ZnGaAsTe [#25] by r²SCAN+rVV10 -> unit-cell volume 301.8 Å³, number of formula units Z 3